First-principles data

MgSc2O4 (Pbam) was studied in DFT (r2SCAN), where its total spin moment per formula unit equals 0.00 μB.

AsTeI (C2/m) was studied in r2SCAN+D4, where its total spin moment per formula unit equals 0.00 μB.